First-principles data

r2SCAN+rVV10, for the best-conducting or the mean polarisation gives WTe in P63/m a lowest plasmon energy ħω_p (highest-conductivity or averaged polarization) of 19.98 eV. PBEsol, for the best-conducting or the mean polarisation predicts that CaTe3 in P4/mmm (wavelength: 633, thickness: 10) has a lowest plasmon energy ħω_p (highest-conductivity or averaged polarization) of 15.60 eV. PBEsol, for the best-conducting or the mean polarisation predicts that cubic LiTiPd2 in Fm-3m (wavelength: 633, thickness: 10) (remark: above a zero of ε1 at 1.49 eV that is too damped to count) has a lowest plasmon energy ħω_p (highest-conductivity or averaged polarization) of 9.27 eV. r2SCAN+rVV10, for the best-conducting or the mean polarisation gives orthorhombic LiRaPo3 in Cmcm a lowest plasmon energy ħω_p (highest-conductivity or averaged polarization) of 2.66 eV.